- RhSn2 (Cmce, No. 64): r²SCAN Cv (T = 50 K) 28.8 J/(mol K), Cv (T = 100 K) 56.1 J/(mol K), Cv (T = 200 K) 69.3 J/(mol K), Cv (T = 298 K) 72.3 J/(mol K), Cv (T = 600 K) 74.1 J/(mol K), Cv (T = 1000 K) 74.7 J/(mol K)
- Sc5TiNi6 (Immm, No. 71): r²SCAN E_hull 18 meV atom⁻¹, cohesive energy per atom 4.84 eV per atom, Fermi-level density of states 0.76 per eV per atom, Sommerfeld parameter γ from the bare DOS at E_F 21.5 mJ/(mol K²), crystal density 5.67 g/cm^3
- ZrSnSb (Fddd, No. 70): r²SCAN E_hull 120 meV atom⁻¹, cohesive energy per atom 4.26 eV per atom, Fermi-level density of states 0.48 per eV per atom, Sommerfeld parameter γ from the bare DOS at E_F 3.36 mJ/(mol K²), crystal density 7.41 g/cm^3, ΔH_f (incl. SOC) -0.428 eV per atom
- YTiAu4 (P4/mmm, No. 123): r²SCAN E_hull 46 meV atom⁻¹, cohesive energy per atom 4.41 eV per atom, Fermi-level density of states 0.38 per eV per atom, Sommerfeld parameter γ from the bare DOS at E_F 5.40 mJ/(mol K²), crystal density 13.6 g/cm^3, ΔH_f (incl. SOC) -0.679 eV per atom